Simulation summary

| Formula | Space group | Theory | Result |
|---|---|---|---|
| Mg8Hg3RhS12 | P1 | r2SCAN | unit-cell volume 559.4 Å³; number of atoms in the cell 24 |
| LaLuO3 | P3m1 | SevenNet-l3i5 (machine-learned potential) | unit-cell volume (Z = 1) 73.70 Å³ |
| LiPd2Zn | Fm-3m | rMS-RPBEl | unit-cell volume 215.7 Å³; number of atoms in the cell 16 |
| O₄SiSn | P-42₁m | MACE-MPA-0 (machine-learned potential) | unit-cell volume 122.1 Å³; number of atoms in the cell 12 |
| GaPd₅Zr | P4/mmm | r2SCAN+SOC | unit-cell volume (7 atoms) 112.7 Å³ |
| CsBePaSe4 | P21/m | r2SCAN+rVV10 | unit-cell volume (Z = 2) 387.2 Å³ |
| A15 Cr₃Os | - | PBE | unit-cell volume (Z = 2) 100.0 Å³ |
| BiLiO₆Sn₂ | P4/mmm | MACE-MPA-0 (machine-learned potential) | unit-cell volume (10 atoms) 134.0 Å³ |
| aluminum tantalate | P-4m2 | RPBE | unit-cell volume (6 atoms) 61.48 Å³ |
| ScZn₄ | I4/mmm | r2SCAN | unit-cell volume 163.7 Å³; number of atoms in the cell 10; volume per atom 16.37 Å³ |
| O₆Pb₂RuTi | I4/m | PBE | unit-cell volume 249.8 Å³; number of atoms in the cell 20 |
| AlGaP₂ | Ima2 | GFN1-xTB (tight binding) | unit-cell volume 701.5 Å³; number of formula units Z 8; volume per atom 21.92 Å³ |
| As₃GaHf₂ | P-4m2 | BEEF-vdW | unit-cell volume 113.5 Å³; number of formula units Z 1; volume per atom 18.91 Å³ |
| Ba₂Fe₅O₁₀ | R-3m | r2SCAN | unit-cell volume (hexagonal axes) 1326 Å³; number of atoms in the cell 102 |
| Ca₂GaPd₃ | R-3m | r2SCAN | unit-cell volume (hexagonal axes) 337.4 Å³; number of formula units Z 3; volume per atom 18.74 Å³ |
| BaSrBi2B2S8 | Cm | r2SCAN | unit-cell volume 690.4 Å³; number of atoms in the cell 28; volume per atom 24.66 Å³ |